Simulation summary

[PET-OMat-S (machine-learned potential)] AlIr (space group P213, cubic): volume of the conventional unit cell = 114.0 Å³, number of atoms in the cell = 8, volume per atom = 14.26 Å³
[DFT (PBEsol)] In2BiSbSe4 (space group P2/m): unit cell volume (Z = 1) = 213.4 Å³, volume per atom = 26.68 Å³
[PET-OMAD-S (machine-learned potential)] TiTaGeSi3 (space group C2): unit cell volume = 173.8 Å³, number of formula units Z = 2, volume per atom = 14.48 Å³
[RPBE] γ-silicon nitride (space group Fd-3m, cubic): volume of the conventional unit cell = 479.9 Å³, number of formula units Z = 8
[DFT (r2SCAN)] Ga2GeNb5 (space group I4/mcm, tetragonal): unit cell volume (Z = 4) = 538.9 Å³
[DFT-LDA] BaCu2Pt3 (space group P6/mmm, hexagonal): unit cell volume (6 atoms) = 103.0 Å³
[DFT-LDA] Ca4LiSn2 (space group R-3m): unit-cell volume (hexagonal axes) = 597.4 Å³, number of formula units Z = 3
[PBEsol0] S5SnSr4 (space group R-3m, rhombohedral): cell volume (hexagonal axes) = 786.5 Å³, number of formula units Z = 3, volume per atom = 26.22 Å³
[DFT (r2SCAN)] C2MoN2Ru2V5 (space group C2, monoclinic): cell volume (24 atoms) = 260.7 Å³
[PET-OMAD-S (machine-learned potential)] HfO2 (space group Pbca): volume of the unit cell = 272.4 Å³, number of formula units Z = 8
[r²SCAN+D4] SiNCl (space group Pmmn): unit cell volume (6 atoms) = 83.82 Å³
[r²SCAN+rVV10] ilmenite NaBiO3 (space group R-3): volume of the unit cell (hexagonal axes, 30 atoms) = 422.1 Å³